DFT results

* NaAg2LaCl6 [R-3]: r²SCAN+rVV10 electron effective mass m* 6.30 m_0
* Cu3PdCl8 [C2/m]: r²SCAN+rVV10 electron effective mass m* 17.00 m_0
* TiTaO4 [P2_1/c]: r²SCAN+U electron effective mass m* 0.81 m_0
* Ti3S2O4 [C2/m]: TM (remark: doubtful) electron effective mass m* 1.97 m_0
* K3Ca3IO8 [R-3m]: r²SCAN electron effective mass m* 0.57 m_0
* BaScHS2 [P4/mmm]: r²SCAN electron effective mass m* 0.52 m_0
* Cs3Nd2DyO6 [C2/m]: r²SCAN electron effective mass m* 0.50 m_0
* La3H3I2ClBr3 [Cm]: rVV10 electron effective mass m* 2.07 m_0
* BeSnPAs [I212121]: TPSS electron effective mass m* 0.32 m_0
* Li2BiSbSe4 [P2/m]: r²SCAN electron effective mass m* 0.23 m_0
* Ba8Fe8O21 [P1]: r²SCAN+U electron effective mass m* 4.10 m_0
* Li2AgAl3Te6 [P31m]: GGA-PBEsol electron effective mass m* 0.30 m_0
* post-perovskite iron(III) oxide: r²SCAN+U electron effective mass m* 2.00 m_0
* Ga6Se5S [Cm]: HSE06+D3(BJ) electron effective mass m* 0.15 m_0
* BeAs2 [C2/c]: r²SCAN electron effective mass m* 0.41 m_0
* Zn2ZrO4 [Imma]: GGA-PBEsol electron effective mass m* 0.33 m_0
* AgSeO3 [P-1]: r²SCAN+rVV10 electron effective mass m* 2.90 m_0
* BaPdCl5 [Immm]: r²SCAN+rVV10 electron effective mass m* 0.14 m_0
* α-nickel molybdate, biaxial ε∥ = +2.4%, (100) plane: GGA-PBEsol electron effective mass m* 1.95 m_0
* Ba4SbTe2Cl [I4/mmm]: mBEEF (remark: doubtful) electron effective mass m* 0.43 m_0
* Th(CO3)2 [C2/c]: r²SCAN electron effective mass m* 7.80 m_0
* Rb2CuBr2Cl2 [Cmce]: r²SCAN+rVV10 electron effective mass m* 4.90 m_0
* ordered Mg0.5Cd0.5S [I4_1/amd]: r²SCAN electron effective mass m* 0.32 m_0
* Ba2SrMgS4 [P2/m]: HSE electron effective mass m* 0.45 m_0
* LiLuNiSi [F-43m]: DFT-LDA electron effective mass m* 0.70 m_0
* AcNpTiO6 [P312]: r²SCAN electron effective mass m* 5.60 m_0
* RbTlPb2F6 [Amm2]: r²SCAN electron effective mass m* 0.75 m_0
* NaAlS2 [R-3m]: r²SCAN+rVV10, without spin-orbit coupling, over all directions electron effective mass m* 0.43 m_0
* C8H20AuClN4O2 [C2/c]: r²SCAN+rVV10 electron effective mass m* 1.80 m_0
* SrFeO2Br [C2/m]: r²SCAN+U electron effective mass m* 37.00 m_0
* Mn2CrTaO6 [R3]: r²SCAN+U electron effective mass m* 2.20 m_0
* lanthanum(III) telluride [Pnma]: r²SCAN+rVV10 electron effective mass m* 0.48 m_0